PBEsol gives Sc2RhZn in No. 225 a formation enthalpy of -0.66 eV per atom.
r2SCAN predicts that Rb4CaPu3O12 in No. 229 has a formation enthalpy of -2.64 eV per atom.
r²SCAN+U gives PbFeO(BO3) in No. 62 (600 K) a lattice contribution to the thermal conductivity along a within one grain of size 100 nm of 1.0 W/m-K, an intragranular κ_lat along the b axis (grain size 100 nm) of 1.9 W/m-K and a grain-interior phonon thermal conductivity parallel to c at 100 nm grain size of 1.4 W/m-K.
SCAN predicts that Mg2C in Fm-3m (remark: doubtful: it includes the strain energy of another functional's geometry) has a formation enthalpy of 0.12 eV per atom.
r²SCAN + SOC predicts that VNi6Ir in No. 38 has a magnetocrystalline anisotropy constant of 0.36 MJ/m³, a magnetic anisotropy energy (MAE) of 0.029 meV per magnetic atom, an anisotropy field B_a of 2.3 T, a magnetic hardness parameter κ of 1.71, an upper bound on (BH)_max of 31 kJ/m³ and a magnetic polarization J (spin only) of 0.39 T.
r2SCAN gives the 119Sn Mössbauer effect in Pd7Cu4Sn in No. 164 a δ_IS (Sn, rel. to CaSnO3 or SnO2) of 1.46 mm/s, a quadrupole splitting ΔE_Q of Sn of 0.34 mm/s, a principal component of the electric field gradient at the tin site of -4.14 ×10²¹ V/m² and an EFG asymmetry (Sn) of 0.00.
r2SCAN gives SmRhZn in No. 62 an ε_1 at 633 nm of 0.84 and an imaginary part of the dielectric function at 633 nm of 23.
r2SCAN predicts that Rb4AlGa3Si2Ge2 in No. 44 (+1.6% [001] uniaxial strain) has a lowest ω_opt(Γ) (< 0 if imaginary) of 46.05 cm-1.
r2SCAN predicts that Na4Se3S in No. 156 has an in-plane (ab) electron effective mass of 0.53 m_0 and an electron m* (∥ c) of 0.31 m_0.
PBEsol gives a (31-1)-oriented Hf2Zr2N3 surface in No. 12 a surface energy per unit area of 1.75 J/m^2.
r²SCAN + SOC predicts that RbV2O4(IO3)3 in No. 46 has a r2SCAN E_g w/ SOC of 1.78 eV.
r2SCAN predicts that Cu2HfTeSeS in No. 12 has an E_hull of 70 meV/atom, a cohesive energy of 4.46 eV per atom, a crystal density of 6.58 g cm⁻³ and a formation enthalpy with spin-orbit coupling of -0.802 eV per atom.
PET-MAD-S 1.6 (machine-learned potential) predicts that Na2PbGeTe2Se2 in No. 42 (remark: doubtful: it relaxed to a cell whose proportions differ from the given one's by over 8%) has a maximum zone-centre phonon frequency ω_max of the modelled cell of 255.4 cm-1 and an energy of mixing ΔE_mix (reference states: Na2PbGeSe4 and Na2PbGeTe4, both in space group Cm) of -1.193 meV/atom.
PBEsol+U gives Cu4O3 in No. 141 a maximum polar-mode LO frequency ω_LO of 657 cm-1.
r2SCAN gives a (110)-oriented CrB-type yttrium monosilicide surface (Y termination above Si) a surface energy per unit area of 1.75 J/m^2.
r²SCAN+rVV10 with HSE06 band edges gives N on S's site in SrLaAgSe2S in Cmcm (remark: further charges may be stable) an E(0/−1) - E_VBM of 0.36 eV and an E_CBM - E(0/−1) of 1.95 eV.